Simulation summary

We ran DFT (PBEsol) on Y₄AsP₂Se in P2/m and found that its Debye temperature derived from elastic moduli is 394.3 K.

When titanium bromide (TiBr₂) in P3̄m1 is calculated with hybrid DFT (HSE06), the largest sphere-integrated Ti moment magnitude is 1.60 Bohr magnetons.

When Cs2Au2Tl in C2/c is calculated with DFT (r2SCAN), the Re εr at 633 nm wavelength is 4.5 and the absorptive part ε2 of the complex permittivity for 633 nm light is 11.

We ran DFT (r2SCAN) on Rh3AuZn4 in Pmmm and found that its Fermi-level density of states g(EF) in the presence of SOC is 0.29 per eV per atom.

We ran DFT (r2SCAN) on YTa2Al4 in I4/mmm and found that its CIE L* is 76, its CIELAB red-green coordinate a* is 2, its color parameter b* is -4 and its CIELAB chroma C* is 4.

We ran DFT (r2SCAN) on a random alloy of Lu₂Ru₀.₇₅Ti₁.₂₅O₇ in Fd3̄m and found that its mixing energy per atom (ΔE_mix) is 9.1 meV atom⁻¹, its regular solution parameter Ω is 0.213 eV per shared site, its volumetric mass density is 7.89 g/cm^3 and its departure of the cell volume from Vegard's law (positive if larger) is 0.1 %.

When monolayer SnS2 on Mo(111) is calculated with r2SCAN+rVV10 (remark: the sheet didn't stay whole), the unrelaxed interfacial cleavage energy is 8.10 J/m2, the interfacial spacing is 0.935 angstrom, the WF of the contact is 4.13 eV and the vacuum level with the sheet relative to that without it is 1.79 eV.

When gold indium sulfide (AuInS) in P2₁/c is calculated with HSE06 + SOC, the σ/τ (undoped, best-conducting axis, 900 K) is 0.0044 ×10¹⁸ per Ω m s, the relaxation-time-normalized conductivity at 900 K (undoped, second-highest principal value) is 0.0031 ×10¹⁸ per Ω m s and the σ/τ (no doping, third principal direction, T = 900 K) is 0.0025 ×10¹⁸ per Ω m s.